According to DFT (r2SCAN), V3Ir4Zn (P4/mmm) has a total magnetic moment per formula unit of 0.00 μB. According to r²SCAN+rVV10, tetragonal KSr₄Ti₂Ta₆Ru₁₆Sn₈ (I4mm) has a net moment of 0.00 μB/formula unit. At the r²SCAN+rVV10 level, rhombohedral BaYTe₂ (R-3m) shows a total magnetic moment of 0.00 μB/formula unit. According to hybrid DFT (HSE06), orthorhombic ZnSnP₂ (zinc tin phosphide) (Pmc2₁) has a net magnetic moment of 0.00 μB/formula unit. According to DFT (r2SCAN), orthorhombic K₃Ag₄O₈ (Cmmm) has a total spin moment per formula unit of 1.00 μB. According to DFT (r2SCAN), tetragonal Hf₃Ti₂Co₂Pd₁₃ (P4/mmm) (remark: the magnetic order is undecided) has a magnetic moment per formula unit of 0.00 μB. At the DFT (r2SCAN) level, BaPt4Au (P-6m2) shows a total spin moment of 0.00 μB per formula unit. According to DFT (r2SCAN), orthorhombic MnAl (manganese aluminum) (Pmma) (remark: other calculations of this phase find no net moment) has a net magnetic moment of 2.77 μB per formula unit. At the DFT (r2SCAN) level, rhombohedral YHf₂NbC₂N₂ (R-3m) shows a magnetic moment of 0.00 μB per formula unit. At the hybrid DFT (HSE06) level, monoclinic Li₂YSbS₄ (C2) shows a net moment of 0.00 μB/formula unit. At the PBE+U level, cubic MnFeNi₄O₈ (F-43m) (remark: another spin order may be lower) shows a magnetic moment of 14.99 μB per formula unit. At the GAM level, Ti4Ru2Fe4Ir2Zn3Ga (Fmm2) (remark: doubtful; another spin order may be lower) shows a total magnetic moment per formula unit of 6.38 μB.